Calculated properties

When a dilute Zr solute on Mo's site in Mo2C (space group P-31m) is calculated with r2SCAN, the solution energy at the solubility limit is 0.63 eV and the solute relaxation volume is 5.2 Å³ per solute atom.
We ran r2SCAN on dilute-limit Mn incorporation in orthorhombic LaAsS (space group Pnma) (remark: it replaces La) and found that its solution energy at the solubility limit is 1.66 eV, its solute relaxation volume is -4.6 Å³ per solute atom and its impurity moment μ_imp is 4.2 μB.
We ran r2SCAN on a dilute Te solute in Ni3Cu (space group Pm-3m) (remark: it replaces Cu) and found that its solution energy at the solubility limit is 0.73 eV and its solute relaxation volume is 8.2 Å³ per solute atom.
We ran r2SCAN on dilute-limit Nb incorporation in hexagonal Hf5Al3N (space group P63/mcm) (remark: it replaces Hf) and found that its solution energy at the solubility limit is -0.09 eV and its solute relaxation volume is -4.4 Å³ per solute atom.
We ran r2SCAN on dilute Si-site B in orthorhombic ordered TiGe0.5Si1.5 (space group C2221) and found that its solution energy at the solubility limit is 2.57 eV and its solute relaxation volume is -5.9 Å³ per solute atom.
When dilute-limit Ba incorporation in tetragonal SrRh2Ge2 (space group I4/mmm) is calculated with r2SCAN (remark: it replaces Sr), the solution energy at the solubility limit is 0.25 eV and the solute relaxation volume is 7.0 Å³ per solute atom.
We ran r2SCAN on dilute-limit Al incorporation in hexagonal niobium monosulfide (space group P-6m2) (remark: it replaces S) and found that its solution energy at the solubility limit is 0.53 eV and its solute relaxation volume is 4.0 Å³ per solute atom.
When dilute-limit Cr incorporation in hexagonal BaAu2 (space group P6/mmm) is calculated with r2SCAN (remark: it replaces Au), the solution energy at the solubility limit is 0.88 eV, the solute relaxation volume is 1.5 Å³ per solute atom and the impurity moment μ_imp is 3.9 μB.